DFT results

Q: What does r2SCAN shifted to the HSE06 gap give for CuF6Pt in #9?
A: The absorption threshold for vertical transitions at α = 1 μm⁻¹ is 3.63 eV, the theoretical offset of the absorption onset above the band gap is 0.01 eV, the absorption threshold for vertical transitions at α = 10 μm⁻¹ is 3.67 eV, the coefficient of direct absorption for 589 nm light is 0.00 per μm and the ideal solar cell efficiency for a 0.5 μm thick absorber with direct absorption only is 0.7 %.

Q: What does r2SCAN+rVV10 with HSE06 band edges give for the AgTaF6(110) (P42/mcm)/PbTiO3(110) (Pm-3m) heterojunction?
A: The VBM of the film relative to the substrate is -0.84 eV and the CBM of the film relative to the substrate is 1.65 eV.

Task: estimate the r2SCAN+rVV10 result for Ba2InPPb in #11.
Answer: imaginary part of the dielectric constant due to interband transitions at 0.5 eV 0.51, imaginary part of the dielectric constant due to interband transitions at 0.75 eV 11, imaginary part of the dielectric constant due to interband transitions at 1 eV 15, imaginary part of the dielectric constant due to interband transitions at 1.25 eV 15, imaginary part of the dielectric constant due to interband transitions at 1.5 eV 13 and imaginary part of the dielectric constant due to interband transitions at 2 eV 12

Q: What does r2SCAN+U give for Mg30AlTiO32 in P4/mmm?
A: The total magnetic moment per atom is 0.05 μB per atom.

Task: estimate the r2SCAN+rVV10 result for hafnium diselenide in #166.
Answer: effective mass of electrons 0.42 m_e

Task: estimate the r2SCAN result for Ag2AsPSe4 in #1.
Answer: RI for light linearly polarised in the direction θ = 89° (from z), φ = 50° (from x) 2.590, RI for light linearly polarised in the direction θ = 29° (from z), φ = −42° (from x) 2.929 and RI for light linearly polarised in the direction θ = 61° (from z), φ = 140° (from x) 3.008

Task: estimate the r2SCAN result for Ta5W3 in #123.
Answer: L* 77, redness (a*) -1, CIELAB b* 2 and CIELAB chroma C* 2

Task: estimate the r2SCAN+rVV10 with HSE06 band edges result for the MgS(100) (Fm-3m)/CdS(100) (F-43m) heterojunction.
Answer: VBM of the film relative to the substrate -0.403 eV and CBM of the film relative to the substrate 1.32 eV